Computed values

According to DFT-PBEsol, ZrAu<sub>2</sub>CuZn<sub>2</sub> (C2/m) has a N(E) within ~0.4 eV of E<sub>F</sub> of 0.530 states/eV per atom.
At the DFT (r2SCAN) level, a neutral Y antisite on the Sc site (Y<sub>Sc</sub>) in YScCu (P4/nmm) (24-atom cell) shows a N(E) within ~0.4 eV of E<sub>F</sub> of 1.051 states/eV per atom.
According to DFT (r2SCAN), MoO2 (Pa-3) has a N(E) within ~0.4 eV of E<sub>F</sub> of 0.232 states/eV per atom, a DOS spin polarization near E<sub>F</sub> of 96.88 %, an isotropic shear modulus μ (Hill approximation) of 118.3 GPa, a Young's modulus E in the Hill approximation of 311.0 GPa, a C<sub>11</sub> of 427.3 GPa and a C<sub>12</sub> of 204.3 GPa.
At the DFT-PBEsol level, RhLiZnGa (Pm) (1 + 1 superlattice) shows a N(E) within ~0.4 eV of E<sub>F</sub> of 0.299 states/eV per atom.
According to DFT (LDA), Ni at the Cu position (Ni<sub>Cu</sub>) in CuGa<sub>5</sub> (I4/mcm) (1 in 4) has a N(E) within ~0.4 eV of E<sub>F</sub> of 0.277 states/eV per atom.
According to DFT (r2SCAN), LaMnPtGe<sub>2</sub> (I-4m2) (-2% biaxial strain in the (001) plane) has a N(E) within ~0.4 eV of E<sub>F</sub> of 0.387 states/eV per atom, a maximum spin magnetic moment on a single atom of 3.926 μB, a strain energy of 9.070 meV/atom and a mean in-plane stress σ<sub>∥</sub> (positive = tensile) of -3.837 GPa.
At the DFT-PBEsol level, Ba at the K position (Ba<sub>K</sub>) (site 1 of 2) in K<sub>3</sub>Ta<sub>2</sub>PbO<sub>9</sub> (P-3m1) (1 in 6) shows a N(E) within ~0.4 eV of E<sub>F</sub> of 0.375 states/eV per atom.
At the DFT-PBEsol level, Cr substituting for Ta (site 1 of 2) in 6R-TaSe2 (R3m) (1 in 8) (remark: doubtful: the cells may differ in a second way, such as a distortion that only some of them made, so their differences needn't come from the stated change) shows a N(E) within ~0.4 eV of E<sub>F</sub> of 0.487 states/eV per atom.
At the TPSS level, Hf<sub>3</sub>SnSe<sub>8</sub> (P2) shows a N(E) within ~0.4 eV of E<sub>F</sub> of 0.188 states/eV per atom.
At the DFT (r2SCAN) level, Ti<sub>8</sub>Si<sub>2</sub>C<sub>3</sub>N (Cm) (+1.5% shear strain between [001] and [010]) shows a N(E) within ~0.4 eV of E<sub>F</sub> of 0.441 states/eV per atom, a strain energy of 1.344 meV/atom and a shear stress τ of 2.299 GPa.
At the optPBE-vdW level, Ca<sub>2</sub>RuCu<sub>3</sub>O<sub>6</sub> (C2/m) shows a N(E) within ~0.4 eV of E<sub>F</sub> of 0.444 states/eV per atom, a DOS spin polarization near E<sub>F</sub> of 4.07 % and a maximum spin magnetic moment on a single atom of 1.757 μB.
At the HISS level, a neutral vacancy on the Ni sublattice (V<sub>Ni</sub>) (next to 3 Au, 3 Bi, 2 In and 6 Ni) in Ni<sub>3</sub>AuInBi (P3m1) (36-atom cell) shows a N(E) within ~0.4 eV of E<sub>F</sub> of 0.319 states/eV per atom.
According to optPBE-vdW, 1T'-MoTe<sub>2</sub> (at 2 GPa) has a N(E) within ~0.4 eV of E<sub>F</sub> of 0.382 states/eV per atom.
At the MGGAC level, IrAl<sub>3</sub> (P6<sub>3</sub>/mmc) shows a N(E) within ~0.4 eV of E<sub>F</sub> of 0.176 states/eV per atom.
At the HISS level, Ag<sub>6</sub>In (C2/m) shows a N(E) within ~0.4 eV of E<sub>F</sub> of 0.231 states/eV per atom.
At the optB88-vdW level, Mg at the Ru position (Mg<sub>Ru</sub>) in CsCl-type TiRu (1 in 16) shows a N(E) within ~0.4 eV of E<sub>F</sub> of 0.385 states/eV per atom.
According to HSE12, Li<sub>5</sub>AgCu (Imm2) has a N(E) within ~0.4 eV of E<sub>F</sub> of 0.301 states/eV per atom.
According to DFT-PBEsol, a neutral vacancy on the Sr sublattice (V<sub>Sr</sub>) (site 2 of 2) in Sr<sub>2</sub>Ag<sub>2</sub>PBi (P3m1) (24-atom cell) has a N(E) within ~0.4 eV of E<sub>F</sub> of 0.247 states/eV per atom.
At the vdW-DF3-opt2 level, HfNiGe (Pnma) (on the lattice of TiNiGe) shows a N(E) within ~0.4 eV of E<sub>F</sub> of 0.355 states/eV per atom.
According to hybrid DFT (HSE06), BaSr<sub>3</sub>Pd (Pm-3m) has a N(E) within ~0.4 eV of E<sub>F</sub> of 0.698 states/eV per atom.
According to hybrid DFT (HSE06), Hf at the Eu position (Hf<sub>Eu</sub>) in EuLaI<sub>4</sub> (C2/c) (1 in 4) (remark: doubtful) has a N(E) within ~0.4 eV of E<sub>F</sub> of 0.143 states/eV per atom.
According to DFT (LDA), Mg<sub>3</sub>Hf<sub>5</sub>Zr (Cm) has a N(E) within ~0.4 eV of E<sub>F</sub> of 0.727 states/eV per atom.
At the DFT-PBEsol level, Yb<sub>2</sub>Pd<sub>2</sub>In (P4/mbm) (remark: doubtful: the average over energy may be far from the value at the Fermi level itself, and can even change the other way) shows a N(E) within ~0.4 eV of E<sub>F</sub> of 4.967 states/eV per atom.
At the DFT (LDA) level, SrTaP<sub>2</sub>O<sub>8</sub> (C2/m) shows a N(E) within ~0.4 eV of E<sub>F</sub> of 0.440 states/eV per atom.